{"compound": "Cu2GeSe1.467S1.533", "space_group": "Imm2", "system": "random alloy", "method": "HSE", "gaps to the conduction edge at other points (near k = (0, 0.97, 0.12)) [eV]": 0.55, "gaps to the conduction edge at other points (near k = (0, 0.42, 0.02)) [eV]": 0.62, "gaps to the conduction edge at other points (near k = (0, 0.76, 0)) [eV]": 0.64}
{"compound": "La0.125Y0.875VO4", "space_group": "I41/amd", "system": "random alloy", "method": "HSE", "gaps to the conduction edge at other points (near k = (0, 0, 0.19)) [eV]": 4.64}